[r2SCAN meta-GGA] Ti2Ni2GaBi [I-42d]: u_rms,∥c(Bi, 298 K) = 0.067 Å, u_rms of Bi perpendicular to c at 298 K = 0.064 Å
[r2SCAN+rVV10] CrSe3Sn [P21/m]: square root of the a-axis mean-square displacement of Se at 298 K = 0.096 Å, root-mean-square displacement of selenium atoms along b at 298 K = 0.096 Å, u_rms,∥c(Se, 298 K) = 0.101 Å
[r2SCAN+rVV10] GaNaTe2 [I4/mcm]: u_rms,∥c(Na, 298 K) = 0.187 Å, u_rms of Na perpendicular to c at 298 K = 0.234 Å, u_rms,∥c(Ga, 298 K) = 0.103 Å, u_rms of Ga perpendicular to c at 298 K = 0.135 Å, u_rms,∥c(Te, 298 K) = 0.119 Å, u_rms of Te perpendicular to c at 298 K = 0.131 Å
[r2SCAN meta-GGA] tetragonal lithium ytterbium tetrafluoride: u_rms,∥c(Li, 298 K) = 0.127 Å, u_rms of Li perpendicular to c at 298 K = 0.105 Å, u_rms,∥c(Yb, 298 K) = 0.068 Å, u_rms of Yb perpendicular to c at 298 K = 0.077 Å, u_rms,∥c(F, 298 K) = 0.100 Å, u_rms of F perpendicular to c at 298 K = 0.104 Å
[r2SCAN meta-GGA] aluminium monoxycarbide (Al2CO) [P-4m2]: u_rms,∥c(Al, 298 K) = 0.068 Å, u_rms of Al perpendicular to c at 298 K = 0.062 Å, u_rms,∥c(C, 298 K) = 0.074 Å, u_rms of C perpendicular to c at 298 K = 0.061 Å, u_rms,∥c(O, 298 K) = 0.067 Å, u_rms of O perpendicular to c at 298 K = 0.068 Å
[r2SCAN meta-GGA] strontium hydroxide bromide (Sr(OH)Br) [C2/m]: square root of the a-axis mean-square displacement of H at 298 K = 0.147 Å, root-mean-square displacement of hydrogen atoms along b at 298 K = 0.244 Å, u_rms,∥c(H, 298 K) = 0.244 Å, square root of the a-axis mean-square displacement of Br at 298 K = 0.129 Å, root-mean-square displacement of bromine atoms along b at 298 K = 0.154 Å, u_rms,∥c(Br, 298 K) = 0.143 Å
[r2SCAN meta-GGA] Ge2O5Sr [P-1]: square root of the a-axis mean-square displacement of O at 298 K = 0.078 Å, root-mean-square displacement of oxygen atoms along b at 298 K = 0.076 Å, u_rms,∥c(O, 298 K) = 0.080 Å
[r2SCAN meta-GGA] Ba7O21Ta4Ti2 [R-3m]: u_rms,∥c(O, 298 K) = 0.085 Å, u_rms of O perpendicular to c at 298 K = 0.087 Å
[r2SCAN meta-GGA] BBaF3O [P21/c]: square root of the a-axis mean-square displacement of O at 298 K = 0.115 Å, root-mean-square displacement of oxygen atoms along b at 298 K = 0.102 Å, u_rms,∥c(O, 298 K) = 0.074 Å, square root of the a-axis mean-square displacement of F at 298 K = 0.126 Å, root-mean-square displacement of fluorine atoms along b at 298 K = 0.123 Å, u_rms,∥c(F, 298 K) = 0.107 Å
[r2SCAN+U] Ca2MoO6Y [P21/c]: square root of the a-axis mean-square displacement of Mo at 298 K = 0.057 Å, root-mean-square displacement of molybdenum atoms along b at 298 K = 0.057 Å, u_rms,∥c(Mo, 298 K) = 0.057 Å, square root of the a-axis mean-square displacement of O at 298 K = 0.089 Å, root-mean-square displacement of oxygen atoms along b at 298 K = 0.089 Å, u_rms,∥c(O, 298 K) = 0.093 Å
[r2SCAN meta-GGA] AgSe2Y [P-421m]: u_rms,∥c(Ag, 298 K) = 0.182 Å, u_rms of Ag perpendicular to c at 298 K = 0.135 Å, u_rms,∥c(Y, 298 K) = 0.097 Å, u_rms of Y perpendicular to c at 298 K = 0.098 Å, u_rms,∥c(Se, 298 K) = 0.102 Å, u_rms of Se perpendicular to c at 298 K = 0.101 Å
[r2SCAN meta-GGA] LaSiBO5 [P31]: u_rms,∥c(La, 298 K) = 0.071 Å, u_rms of La perpendicular to c at 298 K = 0.068 Å, u_rms,∥c(Si, 298 K) = 0.059 Å, u_rms of Si perpendicular to c at 298 K = 0.063 Å, u_rms,∥c(B, 298 K) = 0.065 Å, u_rms of B perpendicular to c at 298 K = 0.070 Å
[r2SCAN meta-GGA] Sm2OSeF2 [P63/m]: u_rms,∥c(Sm, 298 K) = 0.065 Å, u_rms of Sm perpendicular to c at 298 K = 0.071 Å, u_rms,∥c(O, 298 K) = 0.075 Å, u_rms of O perpendicular to c at 298 K = 0.076 Å, u_rms,∥c(Se, 298 K) = 0.078 Å, u_rms of Se perpendicular to c at 298 K = 0.081 Å
[r2SCAN+rVV10] CuSeSrTe2Y [Cmcm]: square root of the a-axis mean-square displacement of Sr at 298 K = 0.097 Å, root-mean-square displacement of strontium atoms along b at 298 K = 0.113 Å, u_rms,∥c(Sr, 298 K) = 0.126 Å, square root of the a-axis mean-square displacement of Y at 298 K = 0.089 Å, root-mean-square displacement of yttrium atoms along b at 298 K = 0.098 Å, u_rms,∥c(Y, 298 K) = 0.092 Å
[r2SCAN meta-GGA] As4Cu2Sr3Zn2 [P-3m1]: u_rms,∥c(As, 298 K) = 0.094 Å, u_rms of As perpendicular to c at 298 K = 0.082 Å
[r2SCAN+U] KVOF3 [Pnma]: square root of the a-axis mean-square displacement of O at 298 K = 0.181 Å, root-mean-square displacement of oxygen atoms along b at 298 K = 0.139 Å, u_rms,∥c(O, 298 K) = 0.104 Å, square root of the a-axis mean-square displacement of F at 298 K = 0.114 Å, root-mean-square displacement of fluorine atoms along b at 298 K = 0.109 Å, u_rms,∥c(F, 298 K) = 0.142 Å